[DFT-PBEsol] orthorhombic Fe2PtNi in Cmmm, no. 65: distance from Fe to its farthest first-shell neighbor = 2.612 angstrom